Lu2O2(O2) (C2/m), (11-1) face
functional: r²SCAN
surface ionization energy: 5.4 eV

Sr3Pt2O6 (C2/c), (001) face, O-terminated, with SrPt beneath, from the bulk band edges
functional: r²SCAN
surface ionization energy: 4.0 eV

SrCoOS (P6_3mc), (10-10) face
functional: r2SCAN+rVV10
surface ionization energy: 4.5 eV

Ag2PtO3 (Cm), (010) face
functional: r²SCAN
surface ionization energy: 5.8 eV

SrLa2RhO6 (P2_1/c), (001) face, O-terminated, with 2 La beneath, from the bulk band edges
functional: r²SCAN
surface ionization energy: 2.9 eV

LiZnBeAlS4 (Pc), (010) face
functional: r²SCAN
surface ionization energy: 6.5 eV

Ag2Al2SeS3 (C2), (20-1) face, Ag-terminated, with S beneath, from the bulk band edges
functional: r²SCAN
surface ionization energy: 6.0 eV

Al4CON2 (I-42m), (102) face, Al4CON2-terminated, with Al4CON2 beneath, from the bulk band edges
functional: HSE06
surface ionization energy: 6.0 eV

LaCu2O4 (C2/c), (111) face, Cu-terminated, with O beneath, from the bulk band edges
functional: HSE06
surface ionization energy: 6.1 eV

Sr2HfO4 (Pbca), (001) face
functional: r²SCAN
surface ionization energy: 4.3 eV

AgCuHgSiS4 (I-4), (112) face, terminated by a half layer of S, with S and AgCuHgSi beneath, from the bulk band edges
functional: r²SCAN
surface ionization energy: 5.9 eV

SrBi2Ta2O9 (Aea2), (010) surface, ending in 2 O over Ta, from the bulk band edges
functional: HSE06
surface ionization energy: 7.6 eV

CuScS2 (P3m1), (10-12) surface, ending in S over Cu, from the bulk band edges
functional: HSE06
surface ionization energy: 5.6 eV

BaZn3ScGaO7 (P63mc), (10-10) surface, ending in 2 O over BaZnScO, from the bulk band edges
functional: r²SCAN
surface ionization energy: 5.7 eV

AgAlTeSe (I212121), (011) surface, ending in Ag over Te, from the bulk band edges
functional: HSE06
surface ionization energy: 5.9 eV

Gd3RuO7 (Cmcm), (001) face, terminated by a half layer of O, with a half layer of GdRu, a half layer of O and Gd2O3 beneath, from the bulk band edges
functional: r²SCAN
surface ionization energy: 5.4 eV

wurtzite-derived Mg2SbN3, (100) face, Mg-terminated, with N beneath, from the bulk band edges
functional: r²SCAN
surface ionization energy: 5.0 eV

spinel MgRh2O4, (100) face, terminated by a half layer of Mg, with 2 O beneath, from the bulk band edges
functional: r²SCAN
surface ionization energy: 4.5 eV

RbLiBr2 (P4/nmm), (100) surface, 10.0 Å film
functional: HSE06
surface ionization energy: 7.0 eV

AlO(NO3) (Pnma), (101) surface
functional: r²SCAN
surface ionization energy: 8.4 eV

Rb4OBr2 (I4/mmm), (100) face, 13.5 Å film
functional: r²SCAN
surface ionization energy: 2.2 eV

In2O(PO4) (P-1), (01-1) surface, ending in O over O and In, from the bulk band edges
functional: r²SCAN
surface ionization energy: 7.4 eV

GaAl2N3, (010) film, about 14 Å thick ({110} on the underlying cubic axes), with B for the outermost Al
functional: r²SCAN
ionization energy: 6.0 eV

SrCaMgP2, (110) film, about 8 Å thick (on the ordered crystal's own axes), with Hg for the outermost Ca
functional: MGGAC
ionization energy: 4.1 eV